PBEsol+DMFT predicts that VWP2 (Pmc21) has an electronic heat capacity coefficient γ of 6.412 mJ/(mol K²). r²SCAN predicts that Ca2PdAu6 (P-3m1) has an energy above hull of 29 meV/atom, a cohesive energy of 3.76 eV/atom, a states at Fermi level of 0.27 per eV per atom, an unenhanced Sommerfeld coefficient of 5.76 mJ/(mol K²), a density of 12.43 g/cm³ and a formation energy with spin-orbit coupling of -0.568 eV/atom. r²SCAN predicts that orthorhombic CuPdPtS4 (copper palladium platinum sulfide) (Imma) has an energy above hull of 32 meV/atom, a cohesive energy of 4.02 eV/atom, a states at Fermi level of 0.24 per eV per atom, an unenhanced Sommerfeld coefficient of 3.92 mJ/(mol K²), a density of 6.60 g/cm³ and a formation energy with spin-orbit coupling of -0.380 eV/atom. r2SCAN+rVV10, harmonic gives stannite Cu2ZnSiTe4 a top of the phonon spectrum by r2SCAN of 358 cm⁻¹, a vibrational entropy at 298 K by r2SCAN of 306.4 J/(mol K), a most imaginary phonon (negative, or 0 if there is none) by r2SCAN of 0 cm⁻¹, a root-mean-square displacement of Cu along one axis at 0 K by r2SCAN of 0.0508 Å, a mean frequency of Cu's vibrations by r2SCAN of 135 cm⁻¹ and a mean force constant of Cu by r2SCAN of 79 N/m. r2SCAN+rVV10 gives monoclinic BaSrSiS4 (P2_1/m) a vibrational entropy (50 K) of 30.1 J/(mol K), a vibrational entropy (100 K) of 82.6 J/(mol K), a vibrational entropy (200 K) of 165.2 J/(mol K), a vibrational entropy (298 K) of 224.7 J/(mol K), a vibrational entropy (600 K) of 338.8 J/(mol K) and a vibrational entropy (1000 K) of 426.3 J/(mol K). r²SCAN gives tetragonal intermetallic YSc4Ga5 (P4/mmm) an energy above hull of 74 meV/atom, a cohesive energy of 4.07 eV/atom, a states at Fermi level of 0.41 per eV per atom, an unenhanced Sommerfeld coefficient of 9.7 mJ/(mol K²) and a density of 5.28 g/cm³. r²SCAN gives tetragonal HfNi2Si3 (hafnium nickel silicide) (I4/mmm) an energy above hull of 0.0 meV/atom, a cohesive energy of 5.61 eV/atom, a states at Fermi level of 0.30 per eV per atom, an unenhanced Sommerfeld coefficient of 4.26 mJ/(mol K²), a density of 7.65 g/cm³ and a formation energy with spin-orbit coupling of -0.657 eV/atom. r²SCAN predicts that orthorhombic intermetallic Ca3Zn3Al (Cmcm) has an energy above hull of 2 meV/atom, a cohesive energy of 2.34 eV/atom, a states at Fermi level of 0.52 per eV per atom, an unenhanced Sommerfeld coefficient of 8.47 mJ/(mol K²) and a density of 3.43 g/cm³.